First-principles data

## CePr3Pm2N6 in C2/m
DFT-r2SCAN results
resistivity times mean free path along worst axis: 32.7 ×10⁻¹⁶ Ω m²

## SrZrRuO$_6$ in P-31c
DFT-r2SCAN results
mean Bader basin volume (Sr): 17.7 Å³
mean Bader basin volume (Zr): 10.2 Å³
mean Bader basin volume (Ru): 9.3 Å³
mean Bader basin volume (O): 15.5 Å³

## CrMnP in Pnma
DFT-r2SCAN results
volume: 12 Å³ per atom

## orthorhombic W$_2$C (010) grown on cubic Si (110)
r2SCAN+rVV10 results
remark: this method failed a lab check: work of separation
work of separation: 3.80 J/m²

## AlCoRhNi in Pmmm
HISS results
density of states within about 0.4 eV of the Fermi level: 0.264 states/eV per atom
spin polarisation near the Fermi level: -30.82 %
largest spin moment on one atom: 2.102 μB

## MgLi$_2$SiSe$_4$ in I-42m
SCAN results
volume: 23 Å³ per atom

## BaCaZnTe$_3$ in Cmcm
HISS results
calculated band gap: 2.4 eV

## RhPd2Pt9 in P4/mmm
DFT-r2SCAN results
sizes of spin moments (with spin-orbit coupling, Rh): 0.76 μB
sizes of spin moments (with spin-orbit coupling, Pd): 0.06 μB